Within r²SCAN+rVV10, AgBeCl4 (I-4, no. 82) is found to have an energy above hull of 60 meV/atom, a cohesive energy of 3.13 eV/atom and a density of 3.10 g/cm³. Within DFT (r2SCAN), TlIn2F4 (P1, no. 1) is found to have an energy above hull of 63 meV/atom, a cohesive energy of 3.62 eV/atom, a density of 6.40 g/cm³ and a formation energy with spin-orbit coupling of -2.102 eV/atom. K2SbCl3F2 (P212121) was studied in DFT (r2SCAN), where its energy above hull equals 0.0 meV/atom, its cohesive energy equals 3.40 eV/atom, its density equals 2.86 g/cm³ and its formation energy with spin-orbit coupling equals -2.159 eV/atom. Within DFT (r2SCAN), KUBS4 (P2_1/m, no. 11) is found to have an energy above hull of 4 meV/atom, a cohesive energy of 4.83 eV/atom, a density of 4.38 g/cm³ and a formation energy with spin-orbit coupling of -1.355 eV/atom. Within r²SCAN+U, CaCuMg30O32 (P4/mmm) is found to have an energy above hull of 20 meV/atom and a density of 3.69 g/cm³. PbY3O6 (R-3) was studied in DFT (r2SCAN), where its energy above hull equals 61 meV/atom, its cohesive energy equals 6.35 eV/atom, its density equals 6.14 g/cm³ and its formation energy with spin-orbit coupling equals -3.097 eV/atom. Within r²SCAN+rVV10, Rb3Ba2NpTe6 (C2/m, no. 12) is found to have an energy above hull of 77 meV/atom, a cohesive energy of 3.69 eV/atom, a density of 4.99 g/cm³ and a formation energy with spin-orbit coupling of -1.455 eV/atom. Cs2Cr(NO3)5 (P3221) was studied in r²SCAN+U, where its energy above hull equals 0.0 meV/atom and its density equals 2.90 g/cm³.